First-principles data

CaAg2Ge2 (I4/mmm); r2SCAN meta-GGA; L* (CIELAB colour) 69; color coordinate a* -2; b* coordinate in CIELAB colour space -6; C* 6
Zr3Co2NiAl3 (P-62m); r2SCAN meta-GGA; mean Bader effective charge QB of Zr 1.43 e; mean Bader effective charge QB of Co -1.93 e; mean Bader effective charge QB of Ni -3.01 e; mean Bader effective charge QB of Al 0.86 e